Computed values

formula	space group	case	functional	ρ(300 K) [micro-ohm cm]
LaRh2Zn4	P42/mnm	-	DFT (r2SCAN)	20.0
NbTa2Mo5	I4/mmm	-	DFT-PBEsol	4.4
Sc4AsS4	I4/m, no. 87	-	DFT (r2SCAN)	36.8
intermetallic CuHfSn	P6_3mc, no. 186	using the CuTiSn cell parameters	DFT-PBEsol	30.8
intermetallic Nb2W3Mo2	R-3m, no. 166	-	PBEsol + spin-orbit coupling	5.6
ZnZr3N4	I4/mmm	-	DFT (r2SCAN)	32.2
LaTi2Ir2	I4/mmm	-	DFT (r2SCAN)	46.1
Pt6CuGa	Fm-3m	-	DFT (r2SCAN)	34.0
ScZn3	P63/mmc	-	DFT (r2SCAN)	22.0
Mg2La3Ag	P4/mmm	-	DFT-PBEsol	81.1
AgAlSn	F-43m	on the lattice of PtAlSn	DFT-PBEsol	14.2
yttrium hafnium nitride Y3HfN4	Cmmm, no. 65	-	DFT (r2SCAN)	15.0